compound, symmetry, method, result, experiment
YMgPd₄Sn₂ intermetallic, R3̄m, DFT-r2SCAN, modulus of elasticity in shear 35.0 GPa; tensile modulus 95.2 GPa; negative ratio of transverse to axial strain 0.36; mass density 8.89 g/cm³; bulk modulus under hydrostatic loading 111 GPa; universal elastic anisotropy index 1.0, -
NiPd₂Zn intermetallic, P4/mmm, DFT-r2SCAN, modulus of elasticity in shear 47 GPa; tensile modulus 128 GPa, -
Zn₁₃Al₂ intermetallic, R3̄m, DFT-r2SCAN, modulus of elasticity in shear 26.0 GPa; tensile modulus 69.8 GPa; negative ratio of transverse to axial strain 0.34; mass density 6.03 g/cm³; bulk modulus under hydrostatic loading 73.8 GPa; universal elastic anisotropy index 1.4, -
lutetium protactinium oxide (LuPaO₄), P4/mmm, DFT-r2SCAN, modulus of elasticity in shear 95 GPa; tensile modulus 249 GPa, -
Ge₂Li₆O₇, P2₁/c, DFT-r2SCAN, modulus of elasticity in shear 44.2 GPa; tensile modulus 112 GPa; negative ratio of transverse to axial strain 0.27; mass density 3.31 g/cm³; bulk modulus under hydrostatic loading 81.5 GPa; universal elastic anisotropy index 0.34, -
C12H7BrN2O2S, P-1, r2SCAN+rVV10, modulus of elasticity in shear 5.8 GPa; tensile modulus 15.2 GPa; negative ratio of transverse to axial strain 0.31; mass density 1.91 g/cm³; bulk modulus under hydrostatic loading 12.8 GPa; universal elastic anisotropy index 1.7, -
F₁₈Mn₇O, P1̄, r2SCAN+U+rVV10, modulus of elasticity in shear 6 GPa; tensile modulus 16 GPa, -
Ag₄Zn₅ intermetallic, I4/mmm, DFT-r2SCAN, modulus of elasticity in shear 24.6 GPa; tensile modulus 68.5 GPa; negative ratio of transverse to axial strain 0.39; mass density 9.07 g/cm³; bulk modulus under hydrostatic loading 104 GPa; universal elastic anisotropy index 7.4, -
lithium tin selenide (LiSn₄Se₅), I4/m, r2SCAN+rVV10, modulus of elasticity in shear 25 GPa; tensile modulus 64 GPa, -
HfTaSe4, Pm, DFT-r2SCAN, modulus of elasticity in shear 19 GPa; tensile modulus 47 GPa, -
manganese silicide (Mn₅Si₂), P4₁2₁2, DFT-r2SCAN, modulus of elasticity in shear 77.1 GPa; tensile modulus 181 GPa; negative ratio of transverse to axial strain 0.18; mass density 6.14 g/cm³; bulk modulus under hydrostatic loading 93.4 GPa; universal elastic anisotropy index 0.08, "density 6.353 g/cm³ (low-temperature, Mn5Si2 type)"
Ba8SrPt4, C2/m, DFT-r2SCAN, modulus of elasticity in shear 8.5 GPa; tensile modulus 22.2 GPa; negative ratio of transverse to axial strain 0.30; mass density 5.47 g/cm³; bulk modulus under hydrostatic loading 18.5 GPa; universal elastic anisotropy index 0.54, -
K3Cu3Ta2S8, C2/c, r2SCAN+rVV10, modulus of elasticity in shear 11.1 GPa; tensile modulus 28.3 GPa; negative ratio of transverse to axial strain 0.28; mass density 3.93 g/cm³; bulk modulus under hydrostatic loading 17.4 GPa; universal elastic anisotropy index 3.0, -
Mg2Cr2O7, C2/m, r2SCAN+U, modulus of elasticity in shear 55.6 GPa; tensile modulus 145 GPa; negative ratio of transverse to axial strain 0.31; mass density 3.41 g/cm³; bulk modulus under hydrostatic loading 125 GPa; universal elastic anisotropy index 0.30, -
SrLa3Co8P8, P4/mmm, DFT-r2SCAN, modulus of elasticity in shear 57.3 GPa; tensile modulus 147 GPa; negative ratio of transverse to axial strain 0.28; mass density 6.32 g/cm³; bulk modulus under hydrostatic loading 109 GPa; universal elastic anisotropy index 1.5, -
Mg2Ga9Sn, P4/mmm, DFT-r2SCAN, modulus of elasticity in shear 4.7 GPa; tensile modulus 13.9 GPa; negative ratio of transverse to axial strain 0.46; mass density 5.87 g/cm³; bulk modulus under hydrostatic loading 56.9 GPa; universal elastic anisotropy index 5.9, -
CaMgZn, Amm2, DFT-r2SCAN, modulus of elasticity in shear 23 GPa; tensile modulus 58 GPa, -
Na2ZnSe2, Ibam, DFT-r2SCAN, modulus of elasticity in shear 13 GPa; tensile modulus 34 GPa, -
iseite (Mn₂Mo₃O₈), -, r2SCAN+U, modulus of elasticity in shear 63.6 GPa; tensile modulus 170 GPa; negative ratio of transverse to axial strain 0.34; mass density 5.82 g/cm³; bulk modulus under hydrostatic loading 170 GPa; universal elastic anisotropy index 0.90, density 5.85 g/cm³ (X-ray lattice constants)
silver copper fluoride (AgCuF₃), P2₁/c, DFT-r2SCAN, modulus of elasticity in shear 16.2 GPa; tensile modulus 45.2 GPa; negative ratio of transverse to axial strain 0.40; mass density 5.99 g/cm³; bulk modulus under hydrostatic loading 69.5 GPa; universal elastic anisotropy index 0.88, -
SbOCl (antimony chloride oxide), P2₁/c, DFT-r2SCAN, modulus of elasticity in shear 11.1 GPa; tensile modulus 27.1 GPa; negative ratio of transverse to axial strain 0.22; mass density 4.17 g/cm³; bulk modulus under hydrostatic loading 15.7 GPa; universal elastic anisotropy index 1.6, density 4.31 g/cm³
Ag₂BaSiTe₄, I222, r2SCAN+rVV10, modulus of elasticity in shear 12.8 GPa; tensile modulus 33.9 GPa; negative ratio of transverse to axial strain 0.32; mass density 5.88 g/cm³; bulk modulus under hydrostatic loading 28.1 GPa; universal elastic anisotropy index 1.2, -
Y₃IrAu₂In₃ intermetallic, P6̄2m, DFT-r2SCAN, modulus of elasticity in shear 41.3 GPa; tensile modulus 109 GPa; negative ratio of transverse to axial strain 0.32; mass density 9.90 g/cm³; bulk modulus under hydrostatic loading 99.7 GPa; universal elastic anisotropy index 0.59, -
BeB9O13(OH)3, P1, DFT-r2SCAN, modulus of elasticity in shear 139 GPa; tensile modulus 318 GPa, -
Ti₂PdSn intermetallic, P4/mmm, DFT-r2SCAN, modulus of elasticity in shear 55.7 GPa; tensile modulus 147 GPa; negative ratio of transverse to axial strain 0.32; mass density 7.71 g/cm³; bulk modulus under hydrostatic loading 135 GPa; universal elastic anisotropy index 1.5, -
magnesium nickel iridium oxide (Mg₂NiIrO₆), R3, r2SCAN+U, modulus of elasticity in shear 83 GPa; tensile modulus 213 GPa, -
F₃Xe, P2₁/c, r2SCAN+rVV10, modulus of elasticity in shear 8.6 GPa; tensile modulus 22.0 GPa; negative ratio of transverse to axial strain 0.28; mass density 4.42 g/cm³; bulk modulus under hydrostatic loading 16.8 GPa; universal elastic anisotropy index 0.95, -
La8As4PS3, R-3m, r2SCAN+rVV10, modulus of elasticity in shear 45.7 GPa; tensile modulus 115 GPa; negative ratio of transverse to axial strain 0.25; mass density 5.78 g/cm³; bulk modulus under hydrostatic loading 78.0 GPa; universal elastic anisotropy index 1.1, -
LaPt₂CuAl intermetallic, I4̄m2, DFT-r2SCAN, modulus of elasticity in shear 23.9 GPa; tensile modulus 67.5 GPa; negative ratio of transverse to axial strain 0.41; mass density 10.8 g/cm³; bulk modulus under hydrostatic loading 123 GPa; universal elastic anisotropy index 0.58, -
GeIrLaSi, Cmcm, DFT-r2SCAN, modulus of elasticity in shear 47.6 GPa; tensile modulus 126 GPa; negative ratio of transverse to axial strain 0.32; mass density 8.93 g/cm³; bulk modulus under hydrostatic loading 119 GPa; universal elastic anisotropy index 0.24, -
Pt₂InBi intermetallic, P6̄m2, DFT-r2SCAN, modulus of elasticity in shear 40 GPa; tensile modulus 108 GPa, -
AgCs₂S₃TeV, Cc, r2SCAN+rVV10, modulus of elasticity in shear 6 GPa; tensile modulus 16 GPa, -